HfNb3C4 (Pm-3m)
functional: r2SCAN meta-GGA
volume-specific absorption cross-section σ_abs/V of a small sphere in H₂O (400–700 nm): 18 μm²/μm³
volume-specific absorption cross-section σ_abs/V of a small sphere in H₂O (700–1350 nm): 8.6 μm²/μm³

tetragonal Ga3Sn (I4/mmm, no. 139)
functional: r2SCAN meta-GGA
volume-specific absorption cross-section σ_abs/V of a small sphere in H₂O (400–700 nm): 3.1 μm²/μm³
volume-specific absorption cross-section σ_abs/V of a small sphere in H₂O (700–1350 nm): 1.1 μm²/μm³

tetragonal YRh2Au (P4/mmm, no. 123)
functional: r2SCAN meta-GGA
volume-specific absorption cross-section σ_abs/V of a small sphere in H₂O (400–700 nm): 13 μm²/μm³
volume-specific absorption cross-section σ_abs/V of a small sphere in H₂O (700–1350 nm): 5.7 μm²/μm³

Sr2PtZn3Sn4 (P-4m2)
functional: r2SCAN meta-GGA
volume-specific absorption cross-section σ_abs/V of a small sphere in H₂O (400–700 nm): 16 μm²/μm³
volume-specific absorption cross-section σ_abs/V of a small sphere in H₂O (700–1350 nm): 7.1 μm²/μm³